vdW-DF3-opt2 predicts that spinel ZnCr₂Se₄ has a cell volume V of 1159 Å³ and a number of atoms in the cell of 56.
MACE-MPA-0 (machine-learned potential) predicts that Sc₂HfCu in P4/mmm, #123 has a volume of the unit cell (Z = 1) of 79.84 Å³.
optB88-vdW predicts that SnN in P-62m, #189 has a cell volume V of 89.11 Å³, a number of atoms in the cell of 6 and a volume per atom of 14.85 Å³.
r2SCAN+rVV10 predicts that Re₂MoS₃Se₂Te in Cm, #8 has a volume of the conventional unit cell of 367.3 Å³ and a number of formula units Z of 2.
r²SCAN predicts that Sc₅MgSi in P4/mmm, #123 has a unit cell volume of 326.5 Å³ and a number of atoms in the cell of 14.
r²SCAN predicts that Sc₆BiP₄ in Cmcm, #63 has a conventional cell volume (44 atoms) of 914.3 Å³.
PBE+D3(BJ) gives AsTaBr₈ in P2/m, #10 a volume of the unit cell (10 atoms) of 297.5 Å³.
r2SCAN+rVV10 predicts that Bi₁₇As₂ in C2/m, #12 has a unit cell volume (Z = 2) of 1273 Å³.